Simulation summary

cubic NbTa2Mo [F-43m, cubic]
functional: rSCAN
volume per atom: 17.3 Å^3/atom

hexagonal ordered Hf0.5Zr0.5CuGa [P-6m2, hexagonal]
functional: r2SCAN meta-GGA
volume per atom: 16.3 Å^3/atom

tetragonal MnGe2 [P4/mmm, tetragonal], spin-unpolarized
functional: r2SCAN meta-GGA
volume per atom: 14.6 Å^3/atom

LaAgCdP2 [P3m1]
functional: PET-OMat-S (machine-learned potential)
volume per atom: 22.7 Å^3/atom

tetragonal Sc5Ga2Sb [I4/mcm, tetragonal]
functional: r2SCAN meta-GGA
volume per atom: 21.5 Å^3/atom

orthorhombic ordered Ta0.5Nb0.5W0.5Mo0.5 [Cmmm, orthorhombic]
functional: PET-MAD-S 1.6 (machine-learned potential)
volume per atom: 16.9 Å^3/atom

rhombohedral Pt2AuB [R3m, rhombohedral]
functional: r2SCAN meta-GGA
volume per atom: 14.5 Å^3/atom

tetragonal GeV3O9 [P4/ncc, tetragonal]
functional: r2SCAN+U
volume per atom: 14.0 Å^3/atom

orthorhombic Al5N2Sb3 [Imm2, orthorhombic]
functional: DFT (PBEsol)
volume per atom: 19.3 Å^3/atom

monoclinic Cs4Np3Si4O17 [C2/m, monoclinic]
functional: r2SCAN meta-GGA
volume per atom: 17.7 Å^3/atom

hexagonal HfNbNi6 [P-6m2, hexagonal]
functional: r2SCAN meta-GGA
volume per atom: 12.3 Å^3/atom

C14H18Br2At2N2 [P-1], -1.5% uniaxial strain along [100]
functional: PET-MAD-S 1.6 (machine-learned potential)
volume per atom: 13.7 Å^3/atom

monoclinic W3VN4 [Pm, monoclinic]
functional: DFT (PBEsol)
volume per atom: 11.3 Å^3/atom

LaCuAuGaGe [P-4m2], 2 + 2 superlattice
functional: HSE06 hybrid DFT
volume per atom: 19.7 Å^3/atom

trigonal K2H2IBr3 [P3m1, trigonal]
functional: r2SCAN meta-GGA
volume per atom: 38.7 Å^3/atom

TiIrRhIn [I-4m2], +1% biaxial strain in the (001) plane
functional: r2SCAN meta-GGA
volume per atom: 15.7 Å^3/atom